Computed values

CuReO3F2 (P21/m) | r²SCAN | Re–O nearest-neighbor distance 1.74 Å | Cu–O nearest-neighbor distance 1.83 Å | Re–F nearest-neighbor distance 1.99 Å
tetragonal Ba4Nd2Cu2O9 (P-4n2) | r²SCAN+U | Cu–O nearest-neighbor distance 1.94 Å | Nd–O nearest-neighbor distance 2.30 Å | Ba–O nearest-neighbor distance 2.62 Å
tetragonal Tl2PbSn (P4mm) | r²SCAN+rVV10 | Pb–Sn nearest-neighbor distance 3.37 Å | minimum Tl–Tl interatomic distance 3.43 Å
tetragonal Ti4NbAl3 (P4/mmm) | r²SCAN | Ti–Al nearest-neighbor distance 2.77 Å | Ti–Nb nearest-neighbor distance 2.77 Å
orthorhombic CaCrO4 (Cmcm) | r²SCAN | Cr–O nearest-neighbor distance 1.62 Å | Ca–O nearest-neighbor distance 2.34 Å
monoclinic NaGaP (C2/m) | r²SCAN | Ga–P nearest-neighbor distance 2.42 Å | Na–P nearest-neighbor distance 2.88 Å
rock-salt BaS (Fm-3m) | r²SCAN+rVV10 | Ba–S nearest-neighbor distance 3.20 Å
triclinic C11H20N2O4 (P-1) | r²SCAN+rVV10 | H–O nearest-neighbor distance 0.99 Å | C–H nearest-neighbor distance 1.09 Å | C–O nearest-neighbor distance 1.40 Å | C–N nearest-neighbor distance 1.46 Å
monoclinic Sc4PdGa (Cm) | r²SCAN | Sc–Pd nearest-neighbor distance 2.72 Å | Pd–Ga nearest-neighbor distance 2.73 Å | Sc–Ga nearest-neighbor distance 2.78 Å
tetragonal BaCuAsS4 (I-4) | r²SCAN+rVV10 | As–S nearest-neighbor distance 2.21 Å | Cu–S nearest-neighbor distance 2.25 Å | Ba–S nearest-neighbor distance 3.13 Å
monoclinic Zr2RhCu (P2_1/m) | r²SCAN | Zr–Rh nearest-neighbor distance 2.71 Å | Rh–Cu nearest-neighbor distance 2.73 Å
cubic Mn2TaSi (Fm-3m) | r²SCAN | Mn–Si nearest-neighbor distance 2.52 Å | Mn–Ta nearest-neighbor distance 2.52 Å
monoclinic La4RuRh (P2_1/c) | r²SCAN | La–Ru nearest-neighbor distance 2.82 Å | La–Rh nearest-neighbor distance 2.88 Å
tetragonal Sc2ZnIn (P4/mmm) | r²SCAN | Sc–Zn nearest-neighbor distance 2.89 Å | Sc–In nearest-neighbor distance 3.07 Å
cubic Fe7Ni (Im-3m) | r²SCAN | minimum Fe–Fe interatomic distance 2.47 Å | Fe–Ni nearest-neighbor distance 2.47 Å
N3H (Cc) | r²SCAN+rVV10 | N–H nearest-neighbor distance 1.03 Å | minimum N–N interatomic distance 1.13 Å
orthorhombic Rb2NaHgCl5 (Cmc2_1) | r²SCAN+rVV10 | Hg–Cl nearest-neighbor distance 2.54 Å | Na–Cl nearest-neighbor distance 2.57 Å | Rb–Cl nearest-neighbor distance 3.16 Å
rhombohedral Rb2U3PuO12 (R-3m) | r²SCAN+U | U–O nearest-neighbor distance 2.01 Å | Pu–O nearest-neighbor distance 2.22 Å | Rb–O nearest-neighbor distance 3.11 Å
tetragonal TaV2Al4 (I4/mmm) | r²SCAN | minimum V–V interatomic distance 2.55 Å | minimum Al–Al interatomic distance 2.56 Å | Ta–Al nearest-neighbor distance 2.76 Å
tetragonal Nb4CrSi3 (I4/mcm) | r²SCAN | minimum Cr–Cr interatomic distance 2.47 Å | minimum Si–Si interatomic distance 2.47 Å | Cr–Si nearest-neighbor distance 2.53 Å | Nb–Si nearest-neighbor distance 2.63 Å
cubic RbNpO3 (Pm-3m) | r²SCAN+U | Np–O nearest-neighbor distance 2.16 Å | Rb–O nearest-neighbor distance 3.05 Å
monoclinic ScPd4In (C2/m) | r²SCAN | Sc–Pd nearest-neighbor distance 2.74 Å | Pd–In nearest-neighbor distance 2.77 Å
tetragonal ScHf2Ge2 (P4/mbm) | r²SCAN | minimum Ge–Ge interatomic distance 2.69 Å | Hf–Ge nearest-neighbor distance 2.76 Å | Sc–Ge nearest-neighbor distance 2.78 Å
orthorhombic RhCu5Zn2 (Pbam) | r²SCAN | minimum Cu–Cu interatomic distance 2.54 Å | Rh–Zn nearest-neighbor distance 2.55 Å